Computed values

derived from HSE06, and from the study of a defect (r²SCAN, against HSE06's band edges) run on β-Li3PO4 (space group Pmn21), interstitial H finished: energy of formation of singly positively charged hydrogen with the Fermi energy at the hydrogen donor level = 3.28 eV